Simulation summary

Ga2GeO5 (Cc) | r2SCAN+U+rVV10 | net moment 0.00 μB per formula unit
α-CdSO₄ | r²SCAN | net moment 0.00 μB per formula unit
MoTaN₂ (P6₃/mmc, No. 194) | r²SCAN | net moment 0.00 μB per formula unit
AlLiF₄ (F4̄3m, No. 216) | r²SCAN | net moment 0.00 μB per formula unit
AlCo₄Si (P6̄m2, No. 187) | PBEsol | net moment 0.00 μB per formula unit
Sr2Y2CP2 (Pnma) | r²SCAN | net moment 0.00 μB per formula unit
PtMg₂Li (Fm3̄m, No. 225) | r²SCAN | net moment 0.00 μB per formula unit
Th₃Li₂Sb₂O₄ (I4/mmm, No. 139) | PBEsol | net moment 0.00 μB per formula unit
BaFe2Ga5 (C2/m) | HSE06 (remark: another spin order may be lower) | net moment 5.51 μB per formula unit
PbCdOCl2 (P21/c) | r²SCAN | net moment 0.00 μB per formula unit
BiTl₂SbS₄ (Pm, No. 6) | r²SCAN | net moment 0.00 μB per formula unit
HgP (R3̄m, No. 166) | r²SCAN | net moment 0.00 μB per formula unit
brezinaite (Cr3S4) (C2/m) | PBEsol (remark: other calculations of this phase find no net moment) | net moment 9.42 μB per formula unit
Eu₃SrGe₆Si₂ (C2, No. 5) | PBE+U | net moment 0.00 μB per formula unit
NiPtMnFe (Pmmm, No. 47) | PBEsol | net moment 0.00 μB per formula unit
LiCo2O4 (P2/m) | r²SCAN (remark: the magnetic order is undecided) | net moment 0.00 μB per formula unit
Mg₅Ge₄Te₉ (P3̄m1, No. 164) | HSEsol | net moment 0.00 μB per formula unit
LiSnCl3 (R3c) | r2SCAN+rVV10 | net moment 0.00 μB per formula unit
ZnTi₇ (I4/mmm, No. 139) | r²SCAN | net moment 0.00 μB per formula unit
Cs2MgHfS4 (Fddd) | r2SCAN+rVV10 | net moment 0.00 μB per formula unit
Sr₂SnGe₃P₆O₂₄ (Cm, No. 8) | PBEsol | net moment 0.00 μB per formula unit
Ni₃P₂O₈ (P1̄, No. 2) | r2SCAN+U | net moment 0.00 μB per formula unit
BiTlSb (P6̄m2, No. 187) | r2SCAN+rVV10 | net moment 0.00 μB per formula unit
Al₄Ra (I4/mmm, No. 139) | r²SCAN | net moment 0.00 μB per formula unit
CsNaIn2F6 (Pc) | r²SCAN | net moment 0.00 μB per formula unit
Os₂GdSi₂ (I4/mmm, No. 139) | PBEsol | net moment 7.05 μB per formula unit
CuNi₃N (Pm3̄m, No. 221) | r²SCAN | net moment 1.02 μB per formula unit
Li3La3Bi4 (I-43d) | r²SCAN | net moment 0.00 μB per formula unit
EuMg2Sb2 (P-3m1) | RPBE | net moment 7.0 μB per formula unit
NbLaO₄ (P2₁/c, No. 14) | r2SCANh | net moment 0.00 μB per formula unit
CuCo4O5 (P-1) | r2SCAN+U | net moment 0.00 μB per formula unit
CdI2-type VCl2 (P-3m1) | revPBE (remark: it relaxed far from the starting structure; in its own antiferromagnetic order) | net moment 0.00 μB per formula unit